DFT results

According to r²SCAN, Pd2Gd2O5 [P42/m] has an energy above hull of 0.0 meV/atom, a cohesive energy of 5.75 eV/atom and a density of 8.75 g/cm³.